We ran DFT-PBE on La₄Pt₃As₂Te₂ (Imm2) and found that its magnetic moment per formula unit is 0.00 μB.

We ran optPBE-vdW on Cs2BaIrO4 (I-4m2) (remark: not the ground state) and found that its magnetic moment per formula unit is 0.00 μB.

When MgRe₂N₄ (Cmc2₁) is calculated with DFT-r2SCAN, the magnetic moment per formula unit is 0.00 μB.

When BaU₄O₁₂ (Im3̄m) is calculated with DFT-r2SCAN, the magnetic moment per formula unit is 0.00 μB.